First-principles data

EuPdSi3 [I4mm] by r2SCAN meta-GGA → plasma frequency ωp 4.31 eV, Fermi-surface rms average of vF 5.52 ×10⁵ m/s, ρλ 15.4 ×10⁻¹⁶ Ω m², minimum plasma frequency 3.32 eV, maximum plasma frequency 4.72 eV, product of bulk resistivity and mean free path (ρ0λ) along the optimal axis 13.3 ×10⁻¹⁶ Ω m²
K3SbSe3 [P213] by r²SCAN+rVV10 → net magnetization 0.0 μ_B/atom
PdAu2Al6(100) surface [Immm], 4.2 Å thick by HSE06 hybrid DFT → workfunction 4.6 eV
Ba2NiFe10Sn2O22 [P-3m1] by r2SCAN meta-GGA → mean local plus induced spin moment per Ni atom 1.82 Bohr magnetons
SrPdNiGa5 [Imm2] by HSE06 hybrid DFT (remark: doubtful: it includes the strain energy of another functional's geometry) → E_form -0.6 eV atom⁻¹
SrMgF4 [Cmc21], Sc incorporated on the Mg sublattice (ScMg) by r²SCAN with HSE06 band edges → ZPL for capture of a valence-band hole (initial charge state 0) 8.05 eV, relaxation energy E_rel (hole capture, initial charge 0) 2.08 eV, average phonon energy ⟨ħω⟩ for hole trapping at a defect of charge 0 42 meV, lower-bound Huang-Rhys factor for capture of a hole by the defect with charge 0 49.6, classical energy barrier for hole capture by multiphonon emission at charge 0 4.29 eV, emission peak energy for radiative hole capture in charge state 0 5.97 eV
AsSeF [P21/m] by r²SCAN+D3(BJ) (remark: doubtful) → electron band mass 0.54 m₀
Tl2IBr [P4/mmm] by r²SCAN+rVV10 shifted to the HSE06 gap → n∞ 2.30, electronic contribution to the dielectric constant 5.30, index of refraction at 589 nm 2.47, Δn (long-wavelength limit) 0.008, optical birefringence at 589 nm 0.012, E_onset (direct absorption, α = 1/μm) 2.81 eV [measured: Tl2IBr (phase not stated): refractive index 2.567 (at 589 nm)]
NiMn5O4(BO3)2 [Pmc21] by r²SCAN+U → mean atomic volume 10 Å³ per atom
Ti4Fe8GeSi3 [R-3m] by r2SCAN meta-GGA → E_hull 25 meV atom⁻¹, cohesion energy 5.09 eV atom⁻¹, crystal density 7.25 g/cc
Co4PdPt [Cm] by GGA-PBEsol → mean atomic volume 12 Å³ per atom
La2O2(SO4) [C2/c], F incorporated on the O sublattice (FO), Wyckoff site 8f, x = 0.25, y = 0.49, z = 0.62 by r²SCAN with HSE06 band edges → (1+/0) level relative to the valence band maximum 5.77 eV, (1+/0) level's depth below the conduction band minimum 1.02 eV, (0/1−) level relative to the valence band maximum 6.26 eV, (0/1−) level's depth below the conduction band minimum 0.53 eV
Ti2VC2Si [P63mc] by N12 → mean atomic volume 11 Å³ per atom
SrHf2F11 [Ibam] by r2SCAN meta-GGA → D(EF) 0.77 per eV per atom
CsKNbCl6 [P-31c] by r²SCAN+rVV10 → electron DOS effective mass 4.3 m₀, electron effective density of states (Nc) at 300 K 2.3e+20 cm⁻³, gap to the next-higher conduction band in the same spin channel 0.00 eV, spin splitting between the conduction band edges 0.43 eV, valence-band hole effective mass 11 m₀, density of states effective mass of holes 5.7 m₀
Ca4MgSe5 [R-3m] by r²SCAN+rVV10 → average on-site harmonic force constant for calcium 86 N/m, average on-site harmonic force constant for magnesium 51 N/m, average on-site harmonic force constant for selenium 88 N/m